Task: estimate the r2SCAN meta-GGA result for AgBi2IrO6 [R3].
Answer: CIE 1976 lightness 50, a* coordinate in CIELAB color space 1, colour coordinate b* 0.00 and C* 1

Q: What does r2SCAN meta-GGA give for Nb2As [Pmma]?
A: The atomic volume is 17.1 Å3/atom.

Task: estimate the HSE06 + SOC result for Ag2SiTe4Zn [#82].
Answer: a-axis electrical conductivity per relaxation time σ/τ of the undoped material at 900 K 0.00083 ×10¹⁸ per Ω m s and intrinsic c-axis conductivity normalised by the relaxation time τ at 900 K 0.00069 ×10¹⁸ per Ω m s

Q: What does diffusion Monte Carlo on cohesion (with LDA's fixed nodes, against r2SCAN) give for Ba2BeN2 [#12]?
A: The change in cohesive energy on going from DFT to diffusion QMC is -0.18 eV per atom.

Task: estimate the r2SCAN+rVV10 result for HoTe2Tl [#166].
Answer: one-dimensional r.m.s. amplitude of vibration of thallium atoms at 298 K 0.150 Å, one-dimensional r.m.s. amplitude of vibration of holmium atoms at 298 K 0.100 Å and one-dimensional r.m.s. amplitude of vibration of tellurium atoms at 298 K 0.101 Å

Task: estimate the r2SCAN meta-GGA result for Mo3Cu [Pm-3n].
Answer: Hill-averaged Poisson ratio 0.320, aggregate compressional wave velocity V_P 6.249 km s⁻¹, polycrystalline shear wave velocity 3.215 km s⁻¹ and θ_D from elastic constants 438.1 K

When Rb2UO4 (I4/mmm) is measured, the formation enthalpy is -1922.7 kJ/mol (298.15 K, solution calorimetry).
Q: What does r2SCAN meta-GGA give for rubidium uranate (Rb2UO4) [#139]?
A: The energy above the convex hull is 0.0 meV per atom, the energy of cohesion is 5.46 eV per atom, the crystal density is 5.92 g/cm³ and the formation energy with SOC is -2.873 eV per atom.

Task: estimate the r2SCAN meta-GGA result for Ba2LiO6Os [#225].
Answer: bulk elastic modulus 95 GPa

Task: estimate the r2SCAN meta-GGA result for AlFe2Mn [#71].
Answer: ε″ (interband, 0.5 eV) 62, ε″ (interband, 0.75 eV) 57, ε″ (interband, 1 eV) 47, ε″ (interband, 1.25 eV) 32, ε″ (interband, 1.5 eV) 29 and ε″ (interband, 2 eV) 27

Task: estimate the r2SCAN meta-GGA result for Cd2MgO6W [#146] (strained +4.5% in shear between [0001] and [11-20]).
Answer: calculated minimum direct band gap 3.063 eV

Task: estimate the r2SCAN + SOC result for CaFPZn [#129].
Answer: r2SCAN+SOC band gap 1.55 eV

Q: What does r2SCAN+rVV10 give for BeSO4·4H2O [#120]?
A: The valence-band hole effective mass within the ab plane is 5.5 m₀ and the c-axis hole effective mass is 8.9 m₀.

Q: What does DFT-LDA give for chalcopyrite magnesium germanium phosphide?
A: The atomic volume is 21.5 Å3/atom.

Q: What does r2SCAN+U give for barium monoferrite (BaFe2O4) [#4]?
A: The ΔE_f is -2.16 eV per atom.

Q: What does r2SCAN meta-GGA give for V4AlSiC2 [P-6m2]?
A: The ΔE_f is -0.59 eV per atom.

Q: What does r2SCAN meta-GGA give for CuF4Pb [#140]?
A: The ab-plane effective electron mass is 6.9 m₀ and the electron mass parallel to the c-axis is 3.3 m₀.